DFT results

Formula; Space group; Method; Result
orthorhombic Ir3PtAl4; Pmmm, #47; PET-OMat-S (machine-learned potential); "volume of the conventional unit cell 111.9 Å³; number of atoms in the cell 8"
cubic GaAl3N4; P-43m, #215; PET-MAD-S 1.6 (machine-learned potential); "volume of the conventional unit cell 85.40 Å³; number of formula units Z 1; volume per atom 10.68 Å³"
orthorhombic GdRu2SiC; Cmcm, #63; PBE+U; "volume of the conventional unit cell 307.0 Å³; number of formula units Z 4"
monoclinic Sr3TeO6; P2_1/c, #14; r2SCAN+rVV10; "volume of the conventional unit cell (Z = 2) 294.8 Å³; volume per atom 14.74 Å³"
tetragonal V4FeB2P; I4/mcm, #140; r2SCAN; "volume of the conventional unit cell 336.6 Å³; number of formula units Z 4"
Ni3PdIn4; P-6m2; r2SCAN+rVV10; "volume of the conventional unit cell 423.1 Å³; number of atoms in the cell 24"
InAl2As2Sb; Cm; HSEsol; "volume of the conventional unit cell 312.4 Å³; number of formula units Z 2"
rhombohedral Hf2CrMn3; R-3m, #166; PBEsol; "volume of the conventional unit cell (hexagonal axes) 248.4 Å³; number of formula units Z 3"
tetragonal Mo2NbSi2; P4/mbm, #127; HSE06; "volume of the conventional unit cell (10 atoms) 145.9 Å³; volume per atom 14.59 Å³"
tetragonal ZnBeGe2N4; I-4, #82; r2SCAN; "volume of the conventional unit cell 163.7 Å³; number of formula units Z 2; volume per atom 10.23 Å³"
Na2Pd3Se4; Fmmm; HISS; "volume of the conventional unit cell 837.6 Å³; number of atoms in the cell 36"
tetragonal La3CuN3; P4/mmm, #123; r2SCAN; "volume of the conventional unit cell (Z = 1) 124.1 Å³; volume per atom 17.73 Å³"